Q: What does DFT (r2SCAN) give for Sr<sub>3</sub>MgRh<sub>3</sub> [Cmcm]?
A: The reflection dip wavelength λ<sub>dip</sub> is 430 nm and the reflectivity at the dip wavelength is 45 %.

Task: estimate the r2SCAN+rVV10 result for amorphous C<sub>65</sub>B<sub>28</sub>H<sub>7</sub> (1.862 g/cc) (remark: a learned potential made the glass; this method failed its lab check; its conductivities tend to be low).
Answer: Allen-Feldman thermal conductivity at 600 K 2.16 W/m·K

Q: What does OFR2 give for Hf<sub>2</sub>V<sub>3</sub>Rh [R-3m]?
A: The near-Fermi-level density of states (DOS, window half-width ≈ 0.2 eV) is 0.612 states/eV per atom.

Q: What does DFT (PBEsol) give for the (11-20) surface of Y4PtZn2Al [R-3m] (12.4 Å film)?
A: The E<sub>surf</sub> is 1.17 J/m^2.

Q: What does DFT (r2SCAN) give for Tb3Cu4Sn4 [Immm]?
A: The ħω_p (intraband, unscreened) is 3.15 eV, the lowest bare plasma energy over all polarisations is 2.49 eV, the first (lowest) plasmon energy is 14.25 eV, the opaque-surface solar absorptance α<sub>sol</sub> is 50 %, the daylight transmittance of a 10 nm film is 24 % and the width of the hyperbolic region is 0.00 eV.

Task: estimate the DFT (PBEsol) result for InSb [Cmcm] (+1.2% biaxial strain in the (010) plane) (remark: doubtful: it relaxed to a cell whose proportions differ from the given one's by over 8%).
Answer: min. optical phonon freq. at Γ (imag. as negative) 16.68 cm-1

Task: estimate the B1WC result for clinopyroxene MnGeO<sub>3</sub> (spins ferromagnetic).
Answer: net magnetic moment μ 1.00 μB per atom

Task: estimate the r2SCAN+rVV10 with HSE06 band edges result for Cu<sub>2</sub>MgSiSe<sub>4</sub>(010) (Pmn2<sub>1</sub>)/CuInS<sub>2</sub>(101) (I-42d).
Answer: E<sub>v</sub>(film) - E<sub>v</sub>(substrate) -0.17 eV and E<sub>c</sub>(film) - E<sub>c</sub>(substrate) 0.76 eV

Task: estimate the DFT (r2SCAN) result for La<sub>2</sub>Mo<sub>3</sub>O<sub>12</sub> [C2/c].
Answer: low-frequency dielectric constant 12.0

Task: estimate the optB88-vdW result for InGa<sub>3</sub>AsBi<sub>3</sub> [R3m] (remark: doubtful: it includes the strain energy of another functional's geometry).
Answer: formation energy per atom 0.01 eV atom⁻¹

Task: estimate the DFT (r2SCAN) result for KAu<sub>3</sub>Ge [P4/nmm].
Answer: formation energy per atom -0.26 eV atom⁻¹

Task: estimate the PBE0 result for F incorporated on the O sublattice complexed with N incorporated on the O sublattice (FO–NO) in cassiterite (SnO<sub>2</sub>) (remark: F_O–N_O(+6) can rearrange into a lower defect; F_O–N_O(+6) may not be converged; the host may rearrange around F_O–N_O(+6); N_O(+5) can rearrange into a lower defect; N_O(+5) may not be converged; the host may rearrange around N_O(+5)).
Answer: pair binding energy for F<sub>O</sub>[+] + N<sub>O</sub>[5+] -> (F<sub>O</sub>-N<sub>O</sub>)[6+] (positive if bound) -1.12 eV